Simulation summary

We ran r2SCAN+rVV10 and r2SCAN on Zn2SnSe4 (zinc tin selenide) (I-4) (remark: signs depend on the cell's orientation) and found that its piezoelectric stress coefficient (e14) is -0.15 C/m², its piezoelectric stress coefficient (e15) is 0.09 C/m², its piezoelectric stress coefficient (e31) is 0.04 C/m² and its piezoelectric stress coefficient (e36) is -0.19 C/m². When PZT 80/20 (Cm) is calculated with r2SCAN meta-GGA (remark: signs depend on the cell's orientation), the piezoelectric stress coefficient (e31) is 2.06 C/m², the piezoelectric stress coefficient (e32) is -0.25 C/m², the piezoelectric stress coefficient (e33) is -4.16 C/m² and the piezoelectric stress coefficient (e35) is 1.02 C/m². We ran r2SCAN meta-GGA on Cu2C5NH4SBr (Pc) (remark: signs depend on the cell's orientation) and found that its piezoelectric stress coefficient (e31) is -0.11 C/m², its piezoelectric stress coefficient (e32) is 0.14 C/m², its piezoelectric stress coefficient (e33) is 0.03 C/m² and its piezoelectric stress coefficient (e35) is 0.00 C/m². When Ag2HgSiS4 (Pmn21) is calculated with r2SCAN meta-GGA (remark: signs depend on the cell's orientation), the piezoelectric stress coefficient (e15) is -0.35 C/m², the piezoelectric stress coefficient (e24) is -0.25 C/m², the piezoelectric stress coefficient (e31) is -0.14 C/m², the piezoelectric stress coefficient (e32) is -0.35 C/m² and the piezoelectric stress coefficient (e33) is 0.61 C/m². We ran r2SCAN+rVV10 and r2SCAN on ZnIn2Te3S (P1) (remark: signs depend on the cell's orientation) and found that its piezoelectric stress coefficient (e21) is -0.01 C/m², its piezoelectric stress coefficient (e22) is 0.05 C/m², its piezoelectric stress coefficient (e23) is 0.00 C/m², its piezoelectric stress coefficient (e24) is -0.10 C/m², its piezoelectric stress coefficient (e25) is 0.16 C/m² and its piezoelectric stress coefficient (e26) is 0.00 C/m². We ran r2SCAN+rVV10 and r2SCAN on Mg2CdSe3 (magnesium cadmium selenide) (Cc) (remark: signs depend on the cell's orientation) and found that its piezoelectric stress coefficient (e11) is 0.20 C/m², its piezoelectric stress coefficient (e12) is -0.19 C/m², its piezoelectric stress coefficient (e13) is 0.00 C/m², its piezoelectric stress coefficient (e15) is 0.14 C/m², its piezoelectric stress coefficient (e24) is 0.14 C/m² and its piezoelectric stress coefficient (e26) is -0.19 C/m². We ran r2SCAN meta-GGA on SrCaTi2Ge2O10 (P21) (remark: signs depend on the cell's orientation) and found that its piezoelectric stress coefficient (e34) is -0.45 C/m² and its piezoelectric stress coefficient (e36) is 0.34 C/m². We ran r2SCAN+U and HSE06 on Zn2V3O8 (zinc vanadium oxide) (P1) (remark: signs depend on the cell's orientation) and found that its piezoelectric stress coefficient (e31) is 0.35 C/m², its piezoelectric stress coefficient (e32) is 0.14 C/m², its piezoelectric stress coefficient (e33) is 0.05 C/m², its piezoelectric stress coefficient (e34) is -0.06 C/m², its piezoelectric stress coefficient (e35) is -0.33 C/m² and its piezoelectric stress coefficient (e36) is -0.10 C/m². When BeSiAsP (Cc) is calculated with r2SCAN meta-GGA (remark: signs depend on the cell's orientation), the piezoelectric stress coefficient (e11) is -0.06 C/m², the piezoelectric stress coefficient (e12) is -0.03 C/m², the piezoelectric stress coefficient (e13) is -0.03 C/m², the piezoelectric stress coefficient (e15) is 0.18 C/m², the piezoelectric stress coefficient (e24) is -0.18 C/m² and the piezoelectric stress coefficient (e26) is 0.01 C/m². When intermetallic Nb2Ru3Sn2 (R3m) is calculated with r2SCAN meta-GGA (remark: signs depend on the cell's orientation), the piezoelectric stress coefficient (e15) is 0.38 C/m², the piezoelectric stress coefficient (e22) is 1.39 C/m², the piezoelectric stress coefficient (e31) is 0.47 C/m² and the piezoelectric stress coefficient (e33) is -0.70 C/m². We ran r2SCAN+rVV10 and r2SCAN on barium hexafluoroarsenate (P1) (remark: signs depend on the cell's orientation) and found that its piezoelectric stress coefficient (e11) is 0.02 C/m², its piezoelectric stress coefficient (e12) is -0.01 C/m², its piezoelectric stress coefficient (e13) is 0.04 C/m², its piezoelectric stress coefficient (e14) is -0.01 C/m², its piezoelectric stress coefficient (e15) is -0.05 C/m² and its piezoelectric stress coefficient (e16) is -0.07 C/m². When beta-LiAsSe2 is calculated with r2SCAN meta-GGA (remark: signs depend on the cell's orientation), the piezoelectric stress coefficient (e31) is 0.08 C/m², the piezoelectric stress coefficient (e32) is -0.05 C/m², the piezoelectric stress coefficient (e33) is -0.39 C/m² and the piezoelectric stress coefficient (e35) is -0.15 C/m².